First-principles data

| compound | method | remark | work of separation [J/m²] |
|---|---|---|---|
| tetragonal TaO$_{2}$ (110)/orthorhombic SrY$_{2}$O$_{4}$ (100) | r²SCAN+rVV10 | this method failed a lab check: work of separation | 1.18 |